| Compound | Symmetry | Method | Volume [Å³ per atom] |
|---|---|---|---|
| monoclinic V3InO9 | C2/c, No. 15 | r2SCAN | 16.7 |
| Ba3SnMo4O16 | C2 | r2SCAN | 16.6 |